Simulation summary

compound  symmetry  case  method  remark  result
In2V3Ta3  I4mm  -  r²SCAN  -  B_0 155 GPa
double perovskite OsNd2LiO6  -  -  r²SCAN  -  mean Bader basin volume V_Bader of Li 2.9 Å³; mean Bader basin volume V_Bader of Nd 15.9 Å³; mean Bader basin volume V_Bader of Os 10.4 Å³; mean Bader basin volume V_Bader of O 12.7 Å³
AlGa4Au3Y2  P-4m2  -  r²SCAN  -  B_0 107 GPa
Sn2FeLiO6  C2/c  (001) surface, 5.5 Å thick film  HSE  not the ground state  specific surface energy 1.08 J/m^2
AlCdAgTe3  Cm  Cd_{Ag} defect  HSE  -  (+/0) thermodynamic transition level above the valence band edge 1.30 eV; donor ionization energy (+/0) 0.02 eV
AlAu8Ag2  C2/m  -  r²SCAN  -  B_0 141 GPa
ordered Hg0.5Zn0.5S  I-42d  holes in the valence band  r²SCAN + SOC  The undoped crystal's own electrons and holes change the coefficient by 10 μV/K or more up to 10¹⁸ per cm³ at 900 K, and the second set's often at heavier doping and lower temperature too. Those values hang on the gap, and on giving electrons and holes the same relaxation time. r2SCAN usually makes a gap too narrow. HSE06 gives these bands a gap of 1.62 eV  maximum power factor divided by relaxation time at 300 K 14 ×10¹⁰ W/(m K² s); maximum power factor divided by relaxation time at 600 K 40 ×10¹⁰ W/(m K² s); maximum power factor divided by relaxation time at 900 K 70 ×10¹⁰ W/(m K² s)
ordered Hg0.125Cd0.875Te  F-43m  Li_{Hg} defect  r²SCAN+rVV10 with HSE06 band edges  -  acceptor ionization energy (0/-) 0.06 eV; (0/-) thermodynamic transition level below the conduction band edge 1.22 eV
CsLaFeZr6Cl18  P-31c  -  r²SCAN+rVV10  -  conduction-band effective mass 7.80 m_e
ZnCu2SiTe3S  Cm  -  r²SCAN + SOC  The undoped crystal's own electrons and holes change the coefficient by 10 μV/K or more up to 10¹⁸ per cm³ at 600 K and up to 10¹⁹ at 900 K, and the second set's often at heavier doping and lower temperature too. Those values, of which some even have their sign reversed, hang on the gap, and on giving electrons and holes the same relaxation time. r2SCAN usually makes a gap too narrow. HSE06 gives these bands a gap of 1.02 eV  undoped electrical conductivity over relaxation time at 300 K 7.5e-05 ×10¹⁸ per Ω m s; undoped electrical conductivity over relaxation time at 600 K 0.026 ×10¹⁸ per Ω m s; undoped electrical conductivity over relaxation time at 900 K 0.26 ×10¹⁸ per Ω m s
Al3In2N4Sb  R3m  -  GGA-PBEsol  -  lowest optical phonon frequency at Γ (imaginary shown as negative) 22.04 1/cm
MgSnSb  P21/m  -  r²SCAN+rVV10  -  DOS at E_F with SOC 0.25 per eV per atom
Si2BP  I-42d  -  AFQMC on the volume (with the RPA's size correction)  -  AFQMC bulk modulus 127.6 GPa; AFQMC atomic volume 15.17 Å^3/atom; AFQMC volume correction 0.3 %
amorphous Ge33.33O66.67 (at.%)  -  F_{O} defect, mean across sites  r²SCAN  the same calculation in HSE06 failed its lab check; a learned potential made the glass  (+/0) thermodynamic transition level above the valence band edge 2.96 eV; acceptor ionization energy (0/-) 2.73 eV; (+/-) thermodynamic transition level above the valence band edge 2.85 eV
Pt6Pd5V  Cmmm  -  r²SCAN  -  shortest Pd–Pt bond length 2.67 Å; shortest V–Pt bond length 2.68 Å; d_NN(Pd–Pd) 2.74 Å
GaInZnSe4  I-4  -  r²SCAN+rVV10  -  Zn c-axis RMS displacement at 298 K 0.122 Å; u_rms,⊥c(Zn, 298 K) 0.114 Å; In c-axis RMS displacement at 298 K 0.101 Å; u_rms,⊥c(In, 298 K) 0.113 Å; Ga c-axis RMS displacement at 298 K 0.105 Å; u_rms,⊥c(Ga, 298 K) 0.102 Å
Al2Ti6As  P-62m  -  GGA-PBEsol  -  lowest optical phonon frequency at Γ (imaginary shown as negative) 133.7 1/cm; phonon-limited basal-plane resistivity at 300 K 133.1 μΩ cm; ρ_ph(300 K) along c 16.66 μΩ cm; λ_ep 0.252; electronic mean free path at T = 300 K 4.369 nm
C18H20N6O10  C2  -  r²SCAN+rVV10  -  mean atomic volume 9.1 Å^3/atom
PdSrGeN  P4/nmm  -  r²SCAN  -  partial DOS of Sr 4d states at E_F per eV and Sr atom 0.15; partial DOS of Pd 4d states at E_F per eV and Pd atom 0.16; partial DOS of Ge 4s states at E_F per eV and Ge atom 0.042; partial DOS of Ge 4p states at E_F per eV and Ge atom 0.32; partial DOS of N 2p states at E_F per eV and N atom 0.21
BaCuCO3F2  P6_3/m  -  r²SCAN  -  on-site magnetic moment m_Cu 0.73 μ_B; on-site magnetic moment m_O 0.03 μ_B; on-site magnetic moment m_F 0.07 μ_B
ordered Cs0.25Rb0.25Na0.5Br  P2/m  -  r²SCAN+rVV10  -  zz component of the Cs electric-field-gradient tensor in its principal axis system -8.40 ×10²¹ V/m²; EFG asymmetry (Cs) 0.23; absolute value of eQV_zz/h at the cesium nucleus 0.696 MHz; highest ν_NQR(Cs) 0.148 MHz; zz component of the Rb electric-field-gradient tensor in its principal axis system -4.14 ×10²¹ V/m²; EFG asymmetry (Rb) 0.20
amorphous Hf33.33O66.67 (at.%)  -  V_{Hf} defect  HSE  this method missed its lab check; a learned potential made the glass  σ of the vertical level E − E_V over sites, q = -3 → -4 0.25 eV
Ti5CuBiSr5O18  P3  -  r²SCAN  -  calculated energy gap 1.07 eV
CuBSeS  I2_12_12_1  electrons as charge carriers  r²SCAN + SOC  -  thermopower at 600 K for a doping level of 1e+18 cm⁻³ -574 μV K⁻¹; thermopower at 600 K for a doping level of 1e+19 cm⁻³ -376 μV K⁻¹; thermopower at 600 K for a doping level of 1e+20 cm⁻³ -189 μV K⁻¹; thermopower at 600 K for a doping level of 1e+21 cm⁻³ -61 μV K⁻¹